DFT results

When InGaBSb3 (space group Cm) is calculated with DFT (r2SCAN), the volume of the unit cell (Z = 2) is 320.1 Å³ and the volume per atom is 26.68 Å³.
We ran MACE-MPA-0 (machine-learned potential) on CaIrNiP2 (space group I-4m2) and found that its cell volume V is 152.9 Å³ and its number of formula units Z is 2.
We ran r²SCAN+rVV10 on RbScTeSe (space group R3m) and found that its volume of the conventional unit cell (hexagonal axes, 12 atoms) is 362.5 Å³.
We ran DFT (LDA) on NaAg3ZrSe4 (space group P-43m) and found that its volume of the unit cell is 232.9 Å³ and its number of atoms in the cell is 9.